Within DFT-r2SCAN, Ag2Ga2TeS3 (C2) (remark: signs depend on the cell's orientation) is found to have a SHG coefficient d23 of 31.6 pm/V, a SHG coefficient d14 of 25.0 pm/V, a SHG coefficient d22 of 20.2 pm/V and a SHG coefficient d16 of -4.12 pm/V.

Within DFT-r2SCAN, chalcopyrite MgSiP2 (I-42d) (remark: signs depend on the cell's orientation) is found to have a SHG coefficient d14 of 39.4 pm/V.

Within DFT-r2SCAN, CaZnOSe (P63mc) (remark: signs depend on the cell's orientation) is found to have a SHG coefficient d33 of -6.44 pm/V and a SHG coefficient d31 of -2.17 pm/V.

Within DFT-r2SCAN, Ba4Ta2WO12 (R3m, rhombohedral) (remark: signs depend on the cell's orientation) is found to have a SHG coefficient d31 of 1.99 pm/V, a SHG coefficient d33 of -1.89 pm/V and a SHG coefficient d22 of 1.64 pm/V.

Within DFT-r2SCAN, zinc-blende gallium monophosphide (remark: signs depend on the cell's orientation) is found to have a SHG coefficient d14 of 42.1 pm/V.

GaS (P-6m2) was studied in DFT-r2SCAN (remark: signs depend on the cell's orientation), where its SHG coefficient d22 equals -19.5 pm/V.

aluminum orthophosphate tridymite (P63mc, hexagonal) was studied in DFT-r2SCAN (remark: signs depend on the cell's orientation), where its SHG coefficient d33 equals -0.22 pm/V and its SHG coefficient d31 equals 0.13 pm/V.

Ag2HgGeS4 (Pc) was studied in DFT-r2SCAN (remark: signs depend on the cell's orientation), where its SHG coefficient d11 equals -54.8 pm/V, its SHG coefficient d32 equals -42.4 pm/V, its SHG coefficient d31 equals 33.7 pm/V, its SHG coefficient d12 equals 20.0 pm/V, its SHG coefficient d13 equals 15.1 pm/V and its SHG coefficient d33 equals 1.80 pm/V.

Within DFT-r2SCAN, Mg3SeS2 (Cc, monoclinic) (remark: signs depend on the cell's orientation) is found to have a SHG coefficient d33 of -2.31 pm/V, a SHG coefficient d11 of 1.59 pm/V, a SHG coefficient d12 of -1.57 pm/V, a SHG coefficient d32 of 1.13 pm/V, a SHG coefficient d31 of 1.12 pm/V and a SHG coefficient d13 of 0.00 pm/V.

low-temperature argyrodite Li6AsS5I was studied in DFT-r2SCAN (remark: signs depend on the cell's orientation), where its SHG coefficient d12 equals -1.33 pm/V, its SHG coefficient d11 equals -1.13 pm/V, its SHG coefficient d33 equals -0.90 pm/V, its SHG coefficient d13 equals 0.89 pm/V, its SHG coefficient d31 equals 0.74 pm/V and its SHG coefficient d32 equals 0.14 pm/V.

Within DFT-r2SCAN, cubic boron monoarsenide (remark: signs depend on the cell's orientation) is found to have a SHG coefficient d14 of -12.9 pm/V.

layered perovskite lanthanum dititanate (P21, monoclinic) was studied in DFT-r2SCAN (remark: signs depend on the cell's orientation), where its SHG coefficient d22 equals 10.0 pm/V, its SHG coefficient d16 equals 4.54 pm/V, its SHG coefficient d23 equals -1.15 pm/V and its SHG coefficient d14 equals 0.05 pm/V.

Within DFT-r2SCAN, BaSrAuSb (F-43m, cubic) (remark: signs depend on the cell's orientation) is found to have a SHG coefficient d14 of -63.4 pm/V.

Within DFT-r2SCAN, MgAl4S7 (Pmn21, orthorhombic) (remark: signs depend on the cell's orientation) is found to have a SHG coefficient d31 of 4.52 pm/V, a SHG coefficient d32 of 1.47 pm/V and a SHG coefficient d33 of 0.44 pm/V.

Within DFT-r2SCAN, Zn2GeS4 (I-42m) (remark: signs depend on the cell's orientation) is found to have a SHG coefficient d14 of 17.9 pm/V.

Within DFT-r2SCAN, Rb2LiVO4 (Cmc21, orthorhombic) (remark: signs depend on the cell's orientation) is found to have a SHG coefficient d31 of 2.51 pm/V, a SHG coefficient d33 of -1.33 pm/V and a SHG coefficient d32 of -0.60 pm/V.